Calculated properties

r²SCAN run on BiAlB₂O₆ in R-3 finished: calculated energy band gap = 4.76 eV
r²SCAN run on Al₂Cu₄Pd in I4/mmm finished: bulk elastic modulus = 158 GPa
rMS-RPBEl run on Zr6AuP2 in P-62m (remark: doubtful: it includes the strain energy of another functional's geometry) finished: formation enthalpy = -0.84 eV/atom
r2SCAN+rVV10 run on Ni(ClO4)2 in R-3 finished: shortest Cl–O bond length = 1.41 Å, shortest Ni–O bond length = 2.04 Å
HSE06+D3(BJ) run on FeNO₂F₆ in Cmmm, pressurized to 6 GPa finished: calculated energy band gap = 3.93 eV
r²SCAN run on ε-TaN in P-62m, dilute Mn dopant (remark: it replaces Ta) finished: solution energy at the solubility limit = 0.44 eV, solute relaxation volume = -1.5 Å³ per solute atom, impurity magnetic moment = 3.3 μ_B
r²SCAN run on MgSnN2 in I-42d, at 300 K finished: cubic-to-harmonic force ratio in percent at classical thermal displacements = 16, four-phonon percentage of the total scattering rate of heat-carrying phonons = 3, percentage of κ_lat carried by phonon coherences = 0.00
HSE06 + SOC run on ScYLa₂S₆ in P2₁/c, p-type conduction finished: highest power factor normalised by the relaxation time at 300 K with a Seebeck coefficient of magnitude no less than 100 microvolts per K = 4.0 ×10¹⁰ W/(m K² s), highest power factor normalised by the relaxation time at 600 K with a Seebeck coefficient of magnitude no less than 100 microvolts per K = 14 ×10¹⁰ W/(m K² s)
r2SCAN+rVV10 run on TaOBr₂ in C2/m finished: EFG tensor eigenvalue Vzz for Ta = -61.8 ×10²¹ V/m², electric field gradient asymmetry η at the tantalum nucleus = 0.19, magnitude of the Ta quadrupole coupling constant = 4737 MHz, highest zero-field quadrupole resonance frequency of the Ta nuclei = 1011 MHz, EFG tensor eigenvalue Vzz for O = -1.67 ×10²¹ V/m², electric field gradient asymmetry η at the oxygen nucleus = 0.10
r²SCAN run on In₄Hf₃Mg in Pmna finished: reflectivity (450 nm) = 53 %, reflectivity (550 nm) = 55 %, reflectivity (633 nm) = 55 %, reflectivity (650 nm) = 55 %
r²SCAN run on AlInZrMg in Pmmm finished: L* (CIELAB colour) = 78, a* value = 0.00, color parameter b* = 2, colour coordinate C* (CIELAB) = 2
r2SCAN+rVV10 run on InCuSe₂ in P3m1, temp. 300 K finished: lattice thermal conductivity κL of an individual 100 nm crystallite along the a axis = 3.0 W/m-K, lattice thermal conductivity κL of an individual 100 nm crystallite along the b axis = 3.0 W/m-K, intragrain lattice thermal conductivity along c for a grain size of 100 nm = 1.5 W/m-K
r²SCAN run on Bi₃CuZr₅ in P6₃/mcm, (0001)-oriented surface, terminated by half a layer of Zr₂Cu over Zr₃Bi₃ finished: E_vac − EF = 3.33 eV
r²SCAN run on Mg13Co in C2/m finished: Fermi-level density of states = 0.36 per eV per atom
r²SCAN run on Bi₂₄B₂O₃₉ in P1 finished: mean net atomic charge of Bi from Bader analysis = 1.87 e, mean net atomic charge of B from Bader analysis = 2.41 e, mean net atomic charge of O from Bader analysis = -1.28 e
r²SCAN run on Ca₂GeP₂ in Cmc2₁ finished: electron Fröhlich parameter αe = 0.530, electron polaron stabilization energy = 17 meV, polaron mass for electrons = 0.35 mₑ, Frohlich coupling strength for holes = 0.450, hole-polaron binding energy Eb = 15 meV, polaron effective mass mp* (holes) = 0.30 mₑ
r²SCAN run on Al₃Tm₂Si₂ in C2/m, (001)-oriented surface, terminated by Si over Tm finished: outward relaxation of surface Si atoms relative to the slab center = 0.10 Å
GGA-PBEsol run on GaAl₃C₂O₂ in Fmm2, uniaxially strained by +1.6% along [010] (remark: doubtful) finished: total (electronic + ionic) dielectric constant = 13.1
r2SCAN+rVV10 run on BaSiAs2 in C2/c finished: CBM effective mass = 0.40 mₑ
HSE06+BSE run on NbLaCa₂O₆ in R3, (0001)-plane biaxial strain: +2% (remark: doubtful) finished: exciton binding energy (lowest direct state) = 1.152 eV, energy of the lowest optically active exciton = 4.568 eV, n(589 nm) with excitonic effects = 2.145
r²SCAN run on ZrPTe in Immm finished: EFG tensor eigenvalue Vzz for Zr = 5.00 ×10²¹ V/m², electric field gradient asymmetry η at the zirconium nucleus = 0.84, magnitude of the Zr quadrupole coupling constant = 21.3 MHz, highest zero-field quadrupole resonance frequency of the Zr nuclei = 5.78 MHz, EFG tensor eigenvalue Vzz for P = 7.02 ×10²¹ V/m², electric field gradient asymmetry η at the phosphorus nucleus = 0.18
r2SCAN+U run on Zn2MnSbO6 in P1, at 600 K finished: a-axis lattice thermal conductivity = 3.3 W/m-K, κL along b = 3.0 W/m-K, c-axis lattice thermal conductivity = 3.2 W/m-K
r²SCAN run on In₅Sc₄Sr in P4/mmm finished: unscreened intraband plasma energy = 3.06 eV, lowest unscreened intraband plasma energy over electric-field directions = 1.84 eV, lowest plasmon energy = 12.16 eV, plasmonic FOM (−Re ε/Im ε) at 633 nm = 0.11, solar absorptivity of the opaque material = 42 %, luminous transmittance of a 10 nm thick film = 24 %
r2SCAN+U shifted to the HSE06 gap run on V₃Sc₂O₈ in P-1 finished: n at 589 nm along the indicatrix axis 44° from the crystallographic c axis = 2.34, refractive index at 589 nm for light polarized at 18° to a = 2.57, real part of the refractive index at 589 nm with the electric field 5° off the b axis = 4.42
r2SCAN+U run on Ni₅P₆O₂₂ in P2₁/c finished: K/μ = 1.60, P-wave velocity VP = 5.87 km/s, vt = 3.42 km/s, mean acoustic wave velocity = 3.80 km/s, Debye temperature θD = 490 K, κ_min = 1.3 W/m-K
PET-OMAD-S (machine-learned potential) run on RhZnSn in F-43m (remark: without LO-TO splitting) finished: highest-frequency Γ mode without LO–TO splitting = 192 cm^-1
GGA-PBEsol run on Mg2Pt3Pd8 in P-1, neutral Pd vacancy (next to 2 Mg, 8 Pd and 2 Pt), 26-atom cell, from the pure elements finished: defect formation enthalpy ΔHf = 1.35 eV
HSE run on W₅Al₁₂O₃₃ in C2/m finished: calculated smallest direct band-gap energy Eg,dir = 1.85 eV, calculated SOC-corrected band gap = 1.84 eV
r2SCAN + SOC run on Bi₂YO₄Br in P4/mmm finished: thermopower S (undoped, a direction, 900 K) = -607 μV K⁻¹, undoped thermopower at 900 K with ∇T along c = -158 μV K⁻¹
r²SCAN run on α-quartz GeO2 in P3121, P on Ge's site next to Si on Ge's site (remark: P_Ge–Si_Ge(-1) has rearranged away from the named sites; the host may rearrange around P_Ge–Si_Ge(-1)) finished: metastable (0/-) level relative to the valence band maximum = 3.98 eV
r²SCAN run on LiAgRhCl6 in P-31c finished: electric field gradient asymmetry η at the chlorine nucleus = 0.46, magnitude of the Cl quadrupole coupling constant = 40.0 MHz, highest zero-field quadrupole resonance frequency of the Cl nuclei = 20.7 MHz
HSE run on Cu₈O₇ in Cm finished: calculated smallest direct band-gap energy Eg,dir = 0.48 eV